In the lab, unstrained Be (P63/mmc) shows a resistivity of 4.2 μΩ cm (polycrystal, commercially pure grade, up to 1.5% BeO). Calculations on Be [No. 194] (uniaxial strain ∥ [0001]: +2.4%) with PBEsol (remark: doubtful) yield a bulk resistivity at room temperature of 3.9 μΩ-cm.
Calculations on K2LiCuF6 [Fm-3m] with r2SCAN yield a maximum magnetic moment on an individual atom of 1.22 μ_B, a μ0M of 0.00 T and an energy of the lowest non-ferromagnetic order relative to the ferromagnetic state of -5.6 meV per magnetic atom.
With r2SCAN, we obtain for Al2YEuO6 [No. 31] a D_calc of 6.30 g/cc, a signed distance to the hull of all other phases (positive above) of 6 meV/atom and an E_coh per atom of 6.51 eV atom⁻¹.
With r2SCAN, we obtain for InLaO3 [No. 161] an E_form of -2.77 eV atom⁻¹.
Calculations on Fe3TaB2 [No. 191] (without spin polarization) with r2SCAN yield an average volume per atom of 9.8 Å^3/atom.
Calculations on Ta3Sb2 [No. 166] with PET-OMAD, quasi-harmonic to first order (on a structure that the potential relaxed and DFT didn't) yield an average linear thermal expansion coefficient at 300 K (machine-learning potential) of 7.5 ppm/°C, an average linear CTE (300–1000 K, MLIP) of 7.7 ppm/°C, a mean Grüneisen constant at 300 K using a machine-learned force field of 1.50, an axial thermal expansivity along a at T = 300 K using a machine-learned force field of 8.3 ppm/°C, an αb (300 K, MLIP) of 8.3 ppm/°C and a thermal expansion coefficient along the c axis at 300 K from a machine-learned potential of 6.0 ppm/°C.
Calculations on V2LiNaCl6 [No. 146] with r2SCAN yield an E_form of -1.84 eV atom⁻¹.
With r2SCAN+U, we obtain for MnRaO2 [No. 92] an average volume per atom of 18.0 Å^3/atom.